Calculated properties

[PBE with spin-orbit coupling, by independent particles and with the shift to HSE06's gap] Tl2Au4Se3 (Pmmn, #59), gap: HSE06, wavelength: 589, thickness: 500: electronic part of the relative permittivity at the IPA level with spin-orbit effects = 13.33